Simulation summary

r2SCAN gives Ba2VO4 (I4/mmm) (+3% biaxial strain in the (100) plane, other dimensions held) a min. optical phonon freq. at Γ (imag. as negative) of -201.6 cm⁻¹. r2SCAN gives 4H-silicon carbide (shear strain of +3% between the [0001] and [1-100] directions) a min. optical phonon freq. at Γ (imag. as negative) of 199.2 cm⁻¹.